Q: What does r²SCAN give for Ca2Al3Ge (Pmm2)?
A: The unscreened plasma energy of free electrons is 3.69 eV, the least unscreened plasma energy over polarisations is 3.34 eV, the lowest plasmon is 13.09 eV, the sunlight absorbed by an opaque piece is 54 %, the daylight through a 10 nm film is 24 % and the width of hyperbolic range is 0.00 eV.

Task: estimate the r²SCAN result for Pb2Si5Ge5 (P-1) (SL with (m, n) = (2, 2)).
Answer: mean distance from Si to its 4 nearest neighbours 2.449 Å